We ran r2SCAN+D3(BJ)-ATM on Rb2BaPtO4 in I-4m2, no. 119 and found that its unit cell volume is 294.0 Å³ and its number of formula units Z is 2.

When K2Li2SnSe4 in C2/m, no. 12 is calculated with GGA-PBEsol, the cell volume V is 436.6 Å³ and the number of atoms in the cell is 18.

We ran rev-vdW-DF2 on Pt2AgAu in P2/m, no. 10 and found that its cell volume V is 64.72 Å³, its number of formula units Z is 1 and its volume per atom is 16.18 Å³.

When ordered Pd2Ge0.5Si0.5 in P4/mmm, no. 123 is calculated with GGA-PBEsol, the cell volume (6 atoms) is 93.77 Å³ and the volume per atom is 15.63 Å³.

We ran GGA-PBEsol on BaBi2 in Cmcm, no. 63 and found that its unit-cell volume is 423.4 Å³ and its number of formula units Z is 4.

When LiNbF6 in Fm-3m, no. 225 is calculated with SCAN+rVV10, the conventional cell volume is 462.0 Å³ and the number of atoms in the cell is 32.

When NiPdP4 in P2/m, no. 10 is calculated with GGA-PBEsol, the unit cell volume (Z = 1) is 87.90 Å³ and the volume per atom is 14.65 Å³.

We ran r2SCAN+rVV10 on rucklidgeite (PbBi2Te4) and found that its cell volume (hexagonal axes, Z = 3) is 730.2 Å³.

When MgAu3 in I4/mmm is calculated with EAM (force field), the unit cell volume (Z = 2) is 140.8 Å³.

We ran MACE-MPA-0 (machine-learned potential) on Zr2HfN3 in P-3m1 and found that its volume of the conventional unit cell (6 atoms) is 72.30 Å³.

When Ge2BiSbTe2Se3 in Cm, no. 8 is calculated with GGA-PBEsol, the cell volume (Z = 2) is 498.0 Å³.

When LiSbO2 in R-3m, no. 166 is calculated with PBE+D3(BJ), the unit-cell volume (hexagonal axes) is 152.6 Å³, the number of atoms in the cell is 12 and the volume per atom is 12.72 Å³.